First-principles data

| Crystal | Symmetry | Case | experiment | Theory | Remark | Result |
|---|---|---|---|---|---|---|
| LaMgGa4 | P6/mmm, no. 191 | - | - | LAK | doubtful | N(E) within ~0.2 eV of EF 0.367 states/eV per atom |
| C14H14O3 | P21, no. 4 | - | - | r2SCAN+rVV10 | - | shortest H–O bond length 1.00 Å; shortest C–H bond length 1.08 Å; shortest C–O bond length 1.22 Å; distance between nearest carbon atoms 1.37 Å |
| beta-Ga2O3 | C2/m, no. 12 | Ga-site Fe (FeGa), site multiplicity 4, Wyckoff letter i, coordinates 0.34, 0, 0.19 | Ga2O3 (β, C2/m): defect level below the conduction band = 0.8 eV (for Fe, deep acceptor, mainly on octahedral Ga(II) site) | r2SCAN with HSE06 band edges | - | charge-state transition level (+2/+1) referenced to the VBM 0.81 eV; charge-state transition level (+2/+1) under the CBM 3.37 eV; charge-state transition level (+1/0) referenced to the VBM 1.36 eV; charge-state transition level (+1/0) under the CBM 2.82 eV; charge-state transition level (0/−1) referenced to the VBM 3.99 eV; charge-state transition level (0/−1) under the CBM 0.19 eV |
| Ag2CuCl2F | Cmc21, no. 36 | - | - | r2SCAN+rVV10 | - | energy above hull (E_hull) 97 meV/atom; crystal binding energy relative to isolated atoms 3.15 eV/atom; calculated density 5.72 g/cm^3 |